Calculated properties

Crystal; Symmetry; Functional; Remark; Result
CaAl2Si2O7(OH)2·H2O; Cmcm; PBEsol; -; "unit cell volume 674.1 Å³; number of atoms in the cell 76; volume per atom 8.870 Å³"
zirconium titanate; P-3m1; PBE; -; "volume of the unit cell 669.9 Å³; number of atoms in the cell 24"
stannite-type copper zinc germanium selenide; -; MACE-MPA-0 (machine-learned potential); -; volume of the conventional unit cell (16 atoms) 361.5 Å³
Fr2Mn2BrCl5; Amm2; HSE06; not the ground state; "cell volume 639.1 Å³; number of formula units Z 2; volume per atom 31.96 Å³"
Ti3AlP4; P3m1; r2SCAN+rVV10; -; "unit cell volume 133.2 Å³; number of formula units Z 1; volume per atom 16.65 Å³"
MgGe2SnO5; P3m1; rVV10; -; "unit-cell volume 135.7 Å³; number of formula units Z 1; volume per atom 15.07 Å³"
Zr4PtGa3; Imm2; r²SCAN; -; "volume of the conventional unit cell 309.1 Å³; number of atoms in the cell 16"
YRuZn2; I4/mmm; PBEsol; -; "unit cell volume 130.6 Å³; number of formula units Z 2"
Y4AlGaN6; Cm; r²SCAN; -; "unit cell volume 368.0 Å³; number of formula units Z 2"
Cs2Ca3Cl8; C2/m; r2SCAN+rVV10; -; volume of the unit cell (Z = 2) 906.9 Å³
Rh7Sn; P4/mmm; r²SCAN; -; unit cell volume (8 atoms) 115.4 Å³
Rb3(N3)Cl2; C2/m; r²SCAN; -; "cell volume V 467.7 Å³; number of formula units Z 2; volume per atom 29.23 Å³"
tungsten trioxide; Pm-3m; HISS+SOC; -; "unit cell volume (Z = 1) 53.29 Å³; volume per atom 13.32 Å³"
SrAu2Si2; I4/mmm; r²SCAN; -; "cell volume (10 atoms) 198.6 Å³; volume per atom 19.86 Å³"
MoFe4; P-1; PBEsol; -; cell volume V (5 atoms) 59.02 Å³
In4BrClI2; Cm; LDA; -; "unit cell volume 494.4 Å³; number of formula units Z 2"
La3Ti2N3O4; Immm; RPBE; -; "cell volume V 332.5 Å³; number of formula units Z 2"
Li2ThBi2; P-3m1; r2SCAN+rVV10; -; "unit cell volume 141.1 Å³; number of atoms in the cell 5; volume per atom 28.21 Å³"
Ba2Sr2Ag; P4/mmm; r²SCAN; -; unit cell volume (5 atoms) 267.7 Å³
Co2ZrSe2I4; P-3m1; r2SCAN+rVV10; -; "unit cell volume (9 atoms) 258.4 Å³; volume per atom 28.71 Å³"
FeNi6; Immm; PBEsol; -; "unit cell volume 146.7 Å³; number of formula units Z 2"
CsNaPtH2; R3m; WC; -; "cell volume (hexagonal axes, 15 atoms) 399.3 Å³; volume per atom 26.62 Å³"
rock-salt CsF; Fm-3m; LDA; -; "conventional cell volume 195.8 Å³; number of atoms in the cell 8"
Pd7InBi2; I4/mmm; r²SCAN; -; "volume of the conventional unit cell 375.6 Å³; number of formula units Z 2"